Crystal	Symmetry	Functional	Remark	Result
Ir2AlSi	I4/mmm	DFT-r2SCAN	-	unit cell volume (Z = 2) 106.6 Å³; volume per atom 13.32 Å³
Ag2CdGeTe3S	P1	DFT-PBEsol	-	cell volume (Z = 1) 229.8 Å³; volume per atom 28.72 Å³
KRuBi2O6	R3	TM	doubtful	volume of the conventional unit cell (hexagonal axes, 30 atoms) 456.7 Å³; volume per atom 15.22 Å³
LaSc2Zn	P4mm	DFT-r2SCAN	-	unit-cell volume (4 atoms) 101.3 Å³; volume per atom 25.32 Å³
Hg2SSe	R3m	DFT-PBEsol	doubtful	unit cell volume (hexagonal axes, 12 atoms) 326.8 Å³
TiWGeSi3	P4mm	BEEF-vdW	-	unit cell volume (6 atoms) 85.84 Å³
Cu2TiSe3	Cm	DFT-r2SCAN	-	cell volume V (Z = 2) 261.0 Å³
Lu3HfPt4Sn4	P-43m	DFT-r2SCAN	-	cell volume (Z = 1) 272.3 Å³
YScAlIn3Te6	C2	mBEEF	-	unit cell volume (Z = 2) 761.0 Å³
KScHf2O6	P4/mmm	DFT-r2SCAN	-	volume of the conventional unit cell 132.4 Å³; number of formula units Z 1
SrCaFe2Bi4	P4mm	DFT-PBE	not the ground state	unit cell volume 220.8 Å³; number of formula units Z 1
IrAgCu2	P2/m	DFT (LDA)	-	unit cell volume (4 atoms) 52.58 Å³; volume per atom 13.15 Å³
alpha-Sr3(PO4)2	R-3m	rev-vdW-DF2	-	unit-cell volume (hexagonal axes) 500.0 Å³; number of formula units Z 3
Sr4SeTe3	Cmmm	vdW-DF-cx	-	unit cell volume 556.0 Å³; number of atoms in the cell 16; volume per atom 34.75 Å³
Cs6OTe2	P-3m1	PBEsol+D4	-	conventional cell volume (Z = 1) 356.3 Å³; volume per atom 39.58 Å³
CsLi4Cl5	F-43m	DFT-PBE	-	volume of the unit cell (40 atoms) 1036 Å³
Pd2HfO5	R-3m	DFT-r2SCAN	-	unit cell volume (hexagonal axes) 290.9 Å³; number of formula units Z 3
Nb5W4Co	P4/mmm	DFT-PBEsol	-	cell volume (Z = 1) 159.9 Å³; volume per atom 15.99 Å³
Sc3ZnAl2	P4/mmm	optPBE-vdW	-	volume of the unit cell (Z = 1) 115.5 Å³; volume per atom 19.25 Å³
SrPt4O8	R-3m	CHGNet 0.3.0 (machine-learned potential)	-	cell volume (hexagonal axes) 607.6 Å³; number of atoms in the cell 39
IrAlO4	Pmmn	DFT-PBEsol	-	unit cell volume (Z = 4) 234.1 Å³
NaMnBi	P63mc	r2SCAN+rVV10	-	unit cell volume (6 atoms) 150.5 Å³
Al2BiAs	I-42d	HSE06+D3	-	unit-cell volume (Z = 4) 414.2 Å³; volume per atom 25.89 Å³
MnNi2Al3	P4/mmm	DFT-HSE06	doubtful	unit cell volume (6 atoms) 76.97 Å³